Calculated properties

According to HSE06+SOC, mobile electrons in BiGaO₃ [P4mm] has a thermoelectric power (TEP) at 300 K with doping of 1e+18 per cubic centimetre of -373 μV/K, a thermoelectric power (TEP) at 300 K with doping of 1e+19 per cubic centimetre of -185 μV/K and a thermoelectric power (TEP) at 300 K with doping of 1e+20 per cubic centimetre of -55 μV/K. According to HSE, Ag₂Au₃Zn [P4/mmm] (with the lattice vectors of Ag₂Pd₃Zn) has a min. optical phonon freq. at Γ (imag. as negative) of 69.32 1/cm. According to HSE, CuSiPS [R3m] has a smallest HSE06 direct gap between the first and second conduction bands near the band edge (up to 5 eV) of 0.78 eV and a limited conduction-band DOS effective mass from HSE06 of 1.40 m0. According to HSE, Li₂GeSeS₂ [Cmc2₁] has a calculated band gap of 3.22 eV. According to r2SCAN+rVV10, Y₂GeTe₄ [C2/m] has an Y 4d PDOS per atom integrated over occupied states of 1.9, a Ge 4s PDOS per atom integrated over occupied states of 1.9, a Ge 4s-band center vs. VBM (occupied states) of -6.85 eV, a Ge 4p PDOS per atom integrated over occupied states of 2.0, a Te 5s PDOS per atom integrated over occupied states of 1.7 and a Te 5s-band center vs. VBM (occupied states) of -10.55 eV. According to HSE, YMn₄S₈ [R3̄m] has a calculated band gap of 0.00 eV. According to MACE-MPA-0 (machine-learned potential), BaPbF₆ (barium hexafluoroplumbate) [R3̄m] (with the lattice vectors of BaMoF₆) (remark: without LO-TO splitting) has a highest Γ-point phonon frequency of 502 1/cm. According to r2SCAN with HSE06 band edges, interstitial H in SrAl2GeO6 [C2/c] has a N_unpaired (q = +1) of 0.00, a N_unpaired (q = 0) of 1 and a N_unpaired (q = -1) of 0.00.